Calculated properties

Crystal & Space group & Case & measured & Method & Result \\
\hline
ScHf3C2S2 & P3m1 & V(Sc)^{0} defect, Sc-rich & - & r²SCAN & unrelaxed formation energy 5.08 eV; change of net moment 0.0 μB \\
Rb2Ag2SnCl6 & C2/m & - & - & HSE06 & calculated least direct gap 3.13 eV; calculated band gap with spin-orbit coupling 3.10 eV; calculated least direct gap with spin-orbit coupling 3.10 eV \\
Tl4US4 & C2/m & - & - & r2SCAN+rVV10 & site moments (U) 1.90 μB \\
CdHgC2N4 & P-3m1 & 3 + 3 superlattice & - & r2SCAN+D3(BJ) & mean electron mass 1.01 electron masses \\
L10 ZnPt & P4/mmm & - & - & MS-PBEl & density of states within about 0.4 eV of the Fermi level 0.221 states/eV per atom \\
Na2HoMoO4(PO4) & Ibca & - & - & r²SCAN & highest phonon frequency 1156 cm-1 \\
C14H10FN3O & P-1 & - & - & HSE06 & calculated band gap 2.47 eV \\
InAlIrO6 & P-31c & - & - & r²SCAN & net moment 0.00 μB per atom \\
LaIrSb & Pnma & - & - & r²SCAN & states at the Fermi level per eV per atom of its element (La 5d) 0.47; states at the Fermi level per eV per atom of its element (La 4f) 0.089; states at the Fermi level per eV per atom of its element (Ir 5d) 0.58; states at the Fermi level per eV per atom of its element (Sb 5s) 0.032; states at the Fermi level per eV per atom of its element (Sb 5p) 0.38 \\
chalcopyrite ZnGeAs2 & I-42d & - & - & r2SCAN with spin-orbit coupling & split-off energy of the valence edge in r2SCAN 0.304 eV; spin splitting at the valence edge in r2SCAN 0.000 meV; linear coefficient of the valence edge's spin splitting in r2SCAN 0.17 eV Å; share of Rashba's pattern in the valence edge's spins in r2SCAN 0.00 %; share of the valence edge's spins on one axis in r2SCAN 50 % \\
RbSbS2(010) slab & P-1 & 9.2 Å film & - & HSE06 & calculated band gap 2.66 eV \\
P-3c1 Mg4Nb2O9 (0001) with a R-3m Bi2Te3 (0001) overlayer & - & - & - & r2SCAN+rVV10 & work of separation 0.344 J/m²; shortest distance across 3.15 Å; interface dipole -0.0792 eV \\
GaAs/Ge(110) interface containing F interstitials & - & 1.46×10¹⁴ per cm² & - & r²SCAN & energy relative to the main interface site (as an interstitial, in the interior of Ge) 0.31 eV; energy relative to the main interface site (as an interstitial, in the interface) 0.00 eV; energy relative to the main interface site (as an interstitial, in the interior of GaAs) 0.12 eV \\
V3Cr2Al & P4/mmm & - & - & r²SCAN & states at the Fermi level 0.68 per eV per atom \\
La2O3 & P42/nmc & (112) surface & - & r²SCAN & surface energy 0.80 J/m² \\
Sr2AgCuF8 & P-1 & - & - & r2SCAN+U & field gradient Vzz (Ag) -9.48 ×10²¹ V/m²; field gradient's asymmetry (Ag) 0.42; field gradient Vzz (Sr) 0.77 ×10²¹ V/m²; field gradient's asymmetry (Sr) 0.68; quadrupole coupling size (Sr) 5.65 MHz; highest NQR line (Sr) 0.906 MHz \\
LaRh3SiB & Cmcm & - & - & r²SCAN & interband ε2 (3 eV) 13; interband ε2 (5 eV) 8.3 \\
YNi6As4 & P-6m2 & - & - & r²SCAN & resistivity times mean free path along worst axis 21.9 ×10⁻¹⁶ Ω m² \\
CaSnO3 & Imma & - & CaSnO3 (perovskite type, Pnma): density 5.572 g/cm³ (X-ray cell volume) & r²SCAN & energy above hull 30 meV/atom; cohesive energy 5.24 eV/atom; density 5.49 g/cm³; formation energy with spin-orbit coupling -2.465 eV/atom \\
Ba2InBiP & P21/m & - & - & r2SCAN+rVV10 & resistivity times mean free path along worst axis 419 ×10⁻¹⁶ Ω m² \\
NaPuAs2O7 & P1 & - & - & r²SCAN & energy above hull 99 meV/atom; cohesive energy 4.70 eV/atom; density 5.16 g/cm³; formation energy with spin-orbit coupling -1.995 eV/atom \\
ZrTiRh & P4/nmm & - & - & PBEsol+DMFT & largest lasting moment of a d shell in the paramagnet 0.080 μB; largest instantaneous moment of a d shell 1.618 μB; mass enhancement of the quasiparticles 1.111 \\
Hf2GaN & Cm & - & - & HSE06 & volume 15.5 Å³ per atom \\
Cd5ZnS3Se3 & R3 & V(Cd)^{0} defect (site 1 of 3), 24-atom cell & - & r²SCAN & mean outward shift of the defect site's first shell of neighbours -0.190 Å; largest shift of a host atom 0.346 Å \\
K2Co(SeO4)2·2H2O & P-1 & - & - & r2SCAN+U & shear modulus 17.6 GPa; Young's modulus 45.0 GPa; Poisson ratio 0.28; density 3.21 g/cm³; hydrostatic bulk modulus 29.9 GPa; universal anisotropy index 1.4 \\
InCr(BO3)2 & R-3 & - & - & r2SCAN+U & shear modulus 96 GPa; Young's modulus 248 GPa \\
LaMg3As3 & P63/mmc & - & - & HSE06 with spin–orbit coupling & undoped Seebeck coefficient (600 K) -440 μV/K; undoped Seebeck coefficient (900 K) -368 μV/K \\
Ag2HgSnSe3Te & Cm & - & - & N12 & lowest optical phonon at the zone centre (negative if imaginary) 23.46 cm⁻¹ \\
Ba2Ti5O9 & Pmm2 & - & - & HSE06 & calculated band gap 0.37 eV \\
P-6m2 WC (10-10) with a P63/mmc Er (10-10) overlayer & - & - & - & r2SCAN+rVV10 & work of separation 4.13 J/m²; shortest distance across 2.40 Å; contact potential -1.92 eV \\
Pd2Cu2Ag3 & Cmmm & - & - & r²SCAN & colour CIELAB (L*) 82; colour CIELAB (a*) 2; colour CIELAB (b*) 3; colour CIELAB (C*) 4 \\
BaV13O18 & P-1 & - & - & r2SCAN+U & density 5.27 g/cm³; energy above competing phases -4 meV/atom \\